At the HSEsol level, Mg2HgZn2O5 (R3m, #160) (at 3 GPa) shows a calculated band-gap energy of 1.12 eV.
According to r2SCAN+rVV10, Ba2BiGeS5 (Cmc2_1, #36) has a DOS at EF of 0.039 per eV per atom.